DFT results

formula & space group & theory & remark & result \\
\hline
tetragonal CuBa$_2$TeO$_6$ & I4/mmm & MACE-MPA-0 (machine-learned potential) & doubtful: it relaxed to a cell whose proportions differ from the given one's by over 8% & volume of the unit cell 290.6 Å³; number of formula units Z 2 \\
In2GaP3 & I-4m2 & DFT-r2SCAN & - & conventional cell volume (12 atoms) 286.0 Å³ \\
orthorhombic AuCuAg$_2$Cs$_4$Te$_4$ & Imm2 & DFT-HSE06 & - & unit cell volume 888.2 Å³; number of formula units Z 2; volume per atom 37.01 Å³ \\
Mg7Si4O14(OH)2 & C2 & AM05 & - & unit cell volume 546.4 Å³; number of atoms in the cell 58 \\
orthorhombic WMg$_3$N$_3$ & Cmcm & r2SCAN+D3(BJ)-ATM+SOC & - & unit cell volume (Z = 4) 318.0 Å³ \\
orthorhombic Cu$_2$TiZr & Amm2 & DFT-PBEsol & - & unit cell volume (8 atoms) 124.5 Å³ \\
cubic ZnMg$_3$O$_4$ & Pm$\bar{3}$m & r2SCAN+rVV10 & - & volume of the conventional unit cell 74.56 Å³; number of atoms in the cell 8; volume per atom 9.320 Å³ \\
cubic NiCa$_2$SbO$_6$ & Fm$\bar{3}$m & HSE12 & - & volume of the conventional unit cell (Z = 4) 450.4 Å³ \\